Q: What does PBEsol+DMFT give for trigonal Ni2AuCuSn4 [P-3m1]?
A: The electronic heat capacity coefficient γ is 8.480 mJ/(mol K²).

Task: estimate the r2SCAN result for tetragonal Cd4BeS5 [I-4].
Answer: vibrational entropy (50 K) 50 J/(mol K), vibrational entropy (100 K) 119 J/(mol K), vibrational entropy (200 K) 235 J/(mol K), vibrational entropy (298 K) 320 J/(mol K), vibrational entropy (600 K) 484 J/(mol K) and vibrational entropy (1000 K) 609 J/(mol K)

Task: estimate the r2SCAN result for Sc2Mg2PtCuZn2 [P-4m2].
Answer: energy above hull 35 meV/atom, cohesive energy 3.51 eV/atom, states at Fermi level 0.53 per eV per atom, unenhanced Sommerfeld coefficient 9.92 mJ/(mol K²), density 6.50 g/cm³ and formation energy with spin-orbit coupling -0.504 eV/atom

Task: estimate the r2SCAN result for monoclinic Rh3S8 [P21/c].
Answer: energy above hull 0.0 meV/atom, cohesive energy 4.13 eV/atom, states at Fermi level 0.36 per eV per atom, unenhanced Sommerfeld coefficient 9.3 mJ/(mol K²) and density 5.10 g/cm³

Task: estimate the r2SCAN result for trigonal ordered Zr0.25Ti0.75As0.5P0.5 [P3m1].
Answer: energy above hull 12 meV/atom, cohesive energy 5.32 eV/atom, states at Fermi level 0.36 per eV per atom, unenhanced Sommerfeld coefficient 1.68 mJ/(mol K²) and density 5.44 g/cm³

Task: estimate the PBEsol+DMFT result for orthorhombic TiAgCoCu [Pmmm].
Answer: electronic heat capacity coefficient γ 10.544 mJ/(mol K²)

Q: What does r2SCAN give for monoclinic ordered Sr1.5Ca0.5CuO3 [Cm]?
A: The vibrational entropy (50 K) is 7.2 J/(mol K), the vibrational entropy (100 K) is 34.2 J/(mol K), the vibrational entropy (200 K) is 93.0 J/(mol K), the vibrational entropy (298 K) is 140.4 J/(mol K), the vibrational entropy (600 K) is 236.4 J/(mol K) and the vibrational entropy (1000 K) is 310.8 J/(mol K).

Q: What does r2SCAN give for monoclinic LaYSc2Se4 [P2/m]?
A: The energy above hull is 47 meV/atom, the cohesive energy is 5.22 eV/atom, the states at Fermi level is 0.59 per eV per atom, the unenhanced Sommerfeld coefficient is 11.04 mJ/(mol K²) and the density is 5.67 g/cm³.

Q: What does r2SCAN give for hexagonal Gd3PdAl3Ge2 [P-62m]?
A: The energy above hull is 0.0 meV/atom, the cohesive energy is 4.69 eV/atom, the states at Fermi level is 0.37 per eV per atom, the unenhanced Sommerfeld coefficient is 7.74 mJ/(mol K²) and the density is 7.32 g/cm³.

Task: estimate the PBEsol+DMFT result for orthorhombic V3C2N [Immm] (+0.5% biaxial strain in the (001) plane).
Answer: electronic heat capacity coefficient γ 11.898 mJ/(mol K²)

Task: estimate the PBEsol+DMFT result for tetragonal CrRh4 [I4/m] (-2% biaxial strain in the (001) plane).
Answer: electronic heat capacity coefficient γ 34.155 mJ/(mol K²)

Q: What does r²SCAN+rVV10 give for tetragonal Ca2FeRuB2 [P-4m2]?
A: The energy above hull is 55 meV/atom, the cohesive energy is 5.01 eV/atom, the states at Fermi level is 0.33 per eV per atom, the unenhanced Sommerfeld coefficient is 4.68 mJ/(mol K²) and the density is 3.81 g/cm³.